First-principles data

formula	symmetry	method	result
monoclinic In1 Pt2 Si2	C2/m	hybrid DFT (HSE06)	volume of the conventional unit cell 170.0 Å³; number of formula units Z 2; volume per atom 17.00 Å³
tetragonal Ag2 Cu1 S4 Si1	I-4	vdW-DF3-opt2	volume of the conventional unit cell 319.9 Å³; number of atoms in the cell 16
bcc Fe	-	MEAM (force field)	volume of the conventional unit cell (2 atoms) 23.48 Å³
FeCo3Pt2	P2/m	PET-OMat-S (machine-learned potential)	volume of the conventional unit cell (Z = 1) 76.65 Å³
BaNi5B2	Immm	DFT (r2SCAN)	volume of the conventional unit cell 198.2 Å³; number of atoms in the cell 16; volume per atom 12.39 Å³
cubic F6 Pt1 Tl2	Fm-3m	DFT-PBEsol	volume of the conventional unit cell (Z = 4) 619.1 Å³
trigonal As1 Eu1 P1 Zn2	P3m1	MACE-MPA-0 (machine-learned potential)	volume of the conventional unit cell (5 atoms) 104.7 Å³; volume per atom 20.94 Å³
rhombohedral Ag1 Al3	R-3m	DFT-PBE	volume of the conventional unit cell (hexagonal axes) 201.4 Å³; number of formula units Z 3
orthorhombic C2 Ge1 Sn3	Imm2	PBE+D3	volume of the conventional unit cell 242.6 Å³; number of formula units Z 2
orthorhombic Ba1 Cr1 Mn1 O4	Pmn21	PBE+U	volume of the conventional unit cell 401.2 Å³; number of atoms in the cell 28
cubic Co1 Ni1	Pm-3m	DFT-PBEsol	volume of the conventional unit cell (Z = 1) 21.27 Å³
Rb2KIrO6	Fm-3m	DFT-PBEsol	volume of the conventional unit cell 688.8 Å³; number of atoms in the cell 40